NiCu₂In₄ [R3̄m, no. 166]
functional: r2SCAN meta-GGA
cell volume per atom: 19.2 Å³ per atom

Pd₂Cu₆Ge [C2/m, no. 12]
functional: r2SCAN meta-GGA
resistivity–mean free path product along the worst axis: 15.0 ×10⁻¹⁶ Ω m²

magnesium chromate (MgCrO₄) [Cmcm, no. 63]
functional: r²SCAN with HSE06 band edges
remark: only lower bounds
n-type doping limit below the CBM: -0.18 eV

Sc3Rh2 [P4/mmm]
functional: r2SCAN meta-GGA
real part ε_1 of the complex permittivity for 633 nm light: -3.7
imaginary part of the dielectric function at 633 nm: 12

melt-quenched amorphous 87HfO₂–13Al₂O₃ (mol%)
functional: r²SCAN+rVV10
remark: a learned potential made the glass
density (d): 8.328 g cm⁻³
Young's modulus of elasticity: 152.609 GPa
cation coordination number (mean): 6.081
mean bond length: 2.064 Å
energy of formation: -3.611 eV per atom

KMgInCl₄ [P2₁/m, no. 11]
functional: r²SCAN+rVV10
computed direct band gap: 4.27 eV

Pb [Fm-3m]
functional: DFT (PBEsol)
average DOS within approximately ±0.2 eV of the Fermi level: 0.492 states/eV per atom
mean Fermi velocity ⟨v_F⟩: 14.31 10⁵ m/s
G_VRH: 13.23 GPa
VRH Young's modulus: 36.33 GPa
elastic tensor component C11: 57.14 GPa
elastic tensor component C12: 43.25 GPa
experiment: shear modulus = 5.5 GPa (fcc), Young's modulus = 15.7 GPa (polycrystal, rolled), C11 = 50 GPa (298 K, rounded, listed as longitudinal stiffness), C12 = 42.31 GPa (fcc, single crystal, 296 K)

Sc3Co8In [P3m1]
functional: r2SCAN meta-GGA
Sc 3d orbital occupancy per atom: 2.0
band center ε_3d − E_F of occupied Sc states: -2.25 eV
Co 3d orbital occupancy per atom: 7.8
band center ε_3d − E_F of occupied Co states: -2.67 eV
In 5s orbital occupancy per atom: 1.3
band center ε_5s − E_F of occupied In states: -6.75 eV

TmPtSb [F-43m], at 300 K
functional: r2SCAN meta-GGA
frequency below which phonons contribute 50% of κ_L in 100 nm grains: 72 cm⁻¹
frequency below which phonons contribute 90% of κ_L in 100 nm grains: 132 cm⁻¹

Ag₂InF₅ [Cmcm, no. 63], +1% (010) biaxial strain
functional: evGW0@r²SCAN
computed electronic band gap: 4.36 eV

Zr₃Fe₈Al [P3m1, no. 156]
functional: r2SCAN meta-GGA
Fermi-level density of states: 0.47 per eV per atom

gadolinium orthogallate (GdGaO₃) [Pnma, no. 62]
functional: r2SCAN meta-GGA
maximum phonon frequency: 678 cm⁻¹
phonon band center: 330 cm⁻¹
Debye temperature from the mean phonon frequency: 633 K
max. phononic bandgap width: 31 cm⁻¹
zero-point energy: 61.3 meV atom⁻¹
gravimetric heat capacity at constant volume (298 K): 0.360 J g⁻¹ K⁻¹